| compound | symmetry | method | enthalpy of formation [eV atom⁻¹] |
|---|---|---|---|
| Co₂Pt₃Cu | P4/mmm | r2SCAN meta-GGA | -0.2 |
| LiMoOsAl | F-43m | PET-OMat-S (machine-learned potential) | -0.3 |